Task: estimate the r²SCAN+rVV10 result for the Pb1 Po3 Sn2(110) surface in I4/mmm, tetragonal.
Answer: surface energy σ 0.3 J m⁻²

Q: What does HISS give for the Cd1 Mg1 Te3 Zn1(010) surface in Imm2, orthorhombic (8.9 Å thick film) (remark: doubtful: it includes the strain energy of another functional's geometry)?
A: The surface energy σ is 0.3 J m⁻².

Task: estimate the r²SCAN result for the Ga2 Ru2 Th1(101) surface in Fddd, orthorhombic.
Answer: surface energy σ 1.3 J m⁻²

Task: estimate the r²SCAN+U+rVV10 result for the Cl6 Cs3 Ti1(100) surface in C2/c, monoclinic (outermost layer a half-occupied layer of TiCl2, subsurface Cl).
Answer: surface energy σ 0.4 J m⁻²

Q: What does r²SCAN+rVV10 give for the I4 In1 Li1(11-3) surface in P2_1/c, monoclinic?
A: The surface energy σ is 0.1 J m⁻².

Task: estimate the r²SCAN result for the Mo4 N3(110) surface in I4/mmm, tetragonal (remark: perhaps lowered by a distortion).
Answer: surface energy σ 1.4 J m⁻²

Q: What does GGA-PBEsol give for the C4 Mo1 Ta1 Zr2(11-20) surface in R3m, rhombohedral (8.0 Å thick film)?
A: The surface energy σ is 3.2 J m⁻².

Q: What does r²SCAN give for the P1 Rh1 Sr1(210) surface in P2_13, cubic?
A: The surface energy σ is 1.1 J m⁻².

Q: What does GGA-PBEsol give for the (100) surface of Ag2In2Sn in P4/mbm (8.2 Å film)?
A: The surface energy σ is 0.7 J m⁻².

Q: What does r²SCAN give for the Ga4 Sb2 Se1 Sn1(101) surface in I-42m, tetragonal?
A: The surface energy σ is 0.6 J m⁻².

Task: estimate the r²SCAN result for the Au1 B1 Se2(110) surface in Pna2_1, orthorhombic (remark: perhaps lowered by a distortion).
Answer: surface energy σ 0.1 J m⁻²

Task: estimate the PET-MAD-S 1.6 (machine-learned potential) result for the Cl1 Hf1 Se2 Tl1(001) surface in P2_1/m, monoclinic (8.5 Å thick film).
Answer: surface energy σ 0.1 J m⁻²